{"compound": "LaAu₄", "space_group": "I4/mmm", "method": "DFT (r2SCAN)", "mean density of states in a window of roughly ±0.2 eV centred on EF [states/eV per atom]": 0.319, "Drude ħω_p (rms average over x, y and z) [eV]": 5.286, "in-plane Drude plasma frequency [eV]": 5.553, "ωp ∥ c [eV]": 4.708, "product of resistivity and electron mean free path, averaged over directions [10⁻¹⁶ Ω m²]": 15.84, "in-plane ρλ product [10⁻¹⁶ Ω m²]": 14.38}
{"compound": "1L-MoSSe (Se side down) on an In(101) electrode", "method": "r2SCAN+rVV10", "ideal work of separation (unrelaxed) [J/m2]": 0.434, "interlayer spacing at the contact [angstrom]": 3.229, "work function Φ of the contact [eV]": 3.883, "vacuum level (VL) shift due to the added sheet [eV]": 1.035}
{"compound": "Cd₄Te₃S", "space_group": "Pmn2₁", "system": "at T = 300 K", "method": "r2SCAN+rVV10", "κL ∥ a (within one 100 nm grain) [W/m·K]": 1.4, "intragrain lattice thermal conductivity along b for a grain size of 100 nm [W/m·K]": 1.3, "intragrain lattice thermal conductivity along c for a grain size of 100 nm [W/m·K]": 1.5}
{"compound": "beta-Al₂TiO₅", "method": "DFT (r2SCAN)", "electron effective mass along a [m0]": 1.8, "me* along b [m0]": 4.1, "conduction-band effective mass along c [m0]": 4.2}
{"compound": "a-S₂₀Sb₁₅Te₆₅", "method": "r2SCAN+rVV10", "remark": "a learned potential made the glass", "harmonic heat capacity at 500 K [kJ/(kg K)]": 0.229, "harmonic heat capacity at 600 K [kJ/(kg K)]": 0.230}
{"compound": "AsIn2AlO6", "space_group": "R3", "method": "hybrid DFT (HSE06)", "remark": "doubtful: it includes the strain energy of another functional's geometry", "E_f [eV atom⁻¹]": -1.77}
{"compound": "SrCaMgAl", "space_group": "F4̄3m", "method": "DFT (r2SCAN)", "shear modulus [GPa]": 19.8, "Young's modulus [GPa]": 48.7, "Poisson's coefficient ν": 0.23, "calculated density [g/cc]": 2.44, "B [GPa]": 29.7, "A^U": 2.4}
{"compound": "Na₄Al₃Ge₃O₁₂I sodalite", "method": "hybrid DFT (HSE06)", "calculated direct band gap [eV]": 4.84, "calculated band gap with SOC [eV]": 4.56, "calculated SOC-corrected minimum direct gap [eV]": 4.56}
{"compound": "cristobalite-type BPO4", "space_group": "I-4", "method": "DFT (r2SCAN)", "remark": "signs depend on the cell's orientation", "NLO coefficient d14 [pm/V]": 0.87, "NLO coefficient d31 [pm/V]": 0.07}
{"compound": "Ba₄Sr₉Ca₂", "space_group": "P1̄", "method": "DFT (r2SCAN)", "E_coh [eV atom⁻¹]": 1.87, "calculated density [g/cc]": 2.79}
{"compound": "Nd3NiAlS7", "space_group": "P63", "method": "DFT (r2SCAN)", "mh* (ab plane) [m0]": 2.4, "hole effective mass along the c axis [m0]": 4.4}
{"compound": "Zr2O", "space_group": "P63/mmc", "method": "DFT (r2SCAN)", "shear modulus [GPa]": 83, "Young's modulus [GPa]": 212}
{"compound": "KTlS₃", "space_group": "Cmc2₁", "method": "BEEF-vdW", "calculated lowest direct bandgap [eV]": 1.184}
{"compound": "film of Fm3̄m NaCl(100) on R3m BaTiO₃(112̄0)", "method": "r2SCAN+rVV10", "interfacial work of separation [J/m2]": 0.530, "smallest cross-interface atomic separation [angstrom]": 2.27, "interface dipole barrier [eV]": -0.0166}
{"compound": "TlBi", "space_group": "Pm3̄m", "method": "DFT (r2SCAN)", "E_f [eV atom⁻¹]": 0.12}
{"compound": "CuMgScTe3", "space_group": "P21/m", "method": "r2SCAN+rVV10", "per-atom electron population of the occupied Te(5p) states": 4.9, "occupied Te 5p band centre relative to the VBM [eV]": -2.99}